With RPA+ on HSE06's orbitals, we obtain for Si_i diffusion in zinc-blende SZn (+4 charge state) (remark: In r2SCAN a form with the displaced host atom further from the guest, or the host further rearranged, lies up to 0.5 eV below the lowest compact form; this method missed its lab check) a migration barrier (in all three dimensions) of 2.42 eV.
With HSE06, we obtain for N_i diffusion in bulk 2H-MoS2 (-1 charge state) (remark: this method missed its lab check) a migration barrier (within the (0 0 1) plane) of 2.40 eV.
Calculations on Sb_i diffusion in CdTe (+3 charge state) with HSE06 (remark: this method missed its lab check) yield a migration barrier (in all three dimensions) of 0.57 eV.
With RPA+ on r2SCAN's orbitals, we obtain for B_i diffusion in AlN (-1 charge state, unpaired electrons: 2) (remark: If the spin changes on the way, to 0 unpaired electrons, the barrier in r2SCAN could be as low as 0.70 eV; In HSE06 the form with 0 unpaired electrons is 0.08 eV lower, and its own barrier is 0.64 eV; this method missed its lab check) a migration barrier (within the (0 0 1) plane) of 1.97 eV.